{"compound": "Na₂Cu(SO₄)₂·2H₂O", "space_group": "P2₁/c", "expt.": "density = 2.95 g/cm³ (kroehnkite, calculated from X-ray cell)", "method": "r²SCAN+U", "energy above hull [meV/atom]": 0.0, "density [g/cm³]": 2.95}
{"compound": "Na₃TlPa₂Te₆", "space_group": "C2/m", "method": "r²SCAN+rVV10", "energy above hull [meV/atom]": 46, "cohesive energy [eV/atom]": 3.89, "density [g/cm³]": 6.22, "formation energy with spin-orbit coupling [eV/atom]": -0.996}
{"compound": "Fe₂O(PO₄)", "space_group": "C2/c", "expt.": "Fe2O(PO4) (Pnma): density = 4.18 g/cm³ (single crystal, direct density measurement)", "method": "r²SCAN+U", "energy above hull [meV/atom]": 2, "density [g/cm³]": 4.11}
{"compound": "Rb₃InOS₂", "space_group": "C2/m", "method": "r²SCAN+rVV10", "energy above hull [meV/atom]": 28, "cohesive energy [eV/atom]": 3.41, "density [g/cm³]": 3.65}